First-principles data

LDA gives FeCoAl2 (Fm-3m) (5 GPa) a lowest optical phonon frequency at Γ (imaginary shown as negative) of 258.6 cm⁻¹.